Simulation summary

In6AsO12 [#148] was studied in DFT-r2SCAN, where its bulk modulus B equals 131 GPa.
Within DFT-r2SCAN, TaHfInO6 [#163] is found to have a bulk modulus B of 169 GPa.
Ga5AgTe8 [#111] was studied in r2SCAN+rVV10, where its bulk modulus B equals 35.3 GPa.
In experiments on SrWO4 (I41/a), the bulk modulus is 64 GPa. Within DFT-r2SCAN, SrWO4 [Cmc21] is found to have a bulk modulus B of 98.1 GPa.
La2B3C2 [P2/m] was studied in DFT-r2SCAN, where its bulk modulus B equals 73.4 GPa.